Simulation summary

Rh₂Ti₂AsP [P4̄m2] | PET-OMAD-S (machine-learned potential) | volume of the unit cell: 95.66 Å³ | number of formula units Z: 1
VNbP [Pnma] | DFT-PBE | volume of the unit cell: 169.8 Å³ | number of atoms in the cell: 12
ordered SbGaS₀.₅Se₂.₅ [Cm] | PET-MAD-S 1.6+D3(BJ) (machine-learned potential) | volume of the unit cell: 481.4 Å³ | number of atoms in the cell: 20
InZnAsTe [R3m] | r2SCAN+rVV10 | volume of the unit cell (hexagonal axes): 338.2 Å³ | number of atoms in the cell: 12 | volume per atom: 28.18 Å³
MgYRh2Si2 [C2/m] | DFT-r2SCAN | volume of the unit cell: 201.5 Å³ | number of atoms in the cell: 12 | volume per atom: 16.79 Å³
PAt₃ [R3̄] | HSE06+D3(BJ) | volume of the unit cell (hexagonal axes, Z = 6): 882.8 Å³
Pt₂CrV [P4/mmm] | DFT-PBEsol (remark: doubtful: the run may have ended in a false, metastable or unconverged electronic or spin state) | volume of the unit cell: 161.1 Å³ | number of atoms in the cell: 12 | volume per atom: 13.42 Å³
YSiGe [P6/mmm] | DFT-r2SCAN | volume of the unit cell: 367.9 Å³ | number of atoms in the cell: 18
RuSb₄ [C2/m] | DFT-r2SCAN | volume of the unit cell: 265.6 Å³ | number of atoms in the cell: 10
Zn₂Sn₃Te₅ [R3̄m] | DFT-r2SCAN | volume of the unit cell (hexagonal axes, Z = 3): 855.0 Å³
Sc₃As₂Se [P3̄m1] | DFT-r2SCAN | volume of the unit cell: 123.6 Å³ | number of formula units Z: 1
Ga₄La [I4/mmm] | MACE-MPA-0 (machine-learned potential) | volume of the unit cell (10 atoms): 208.1 Å³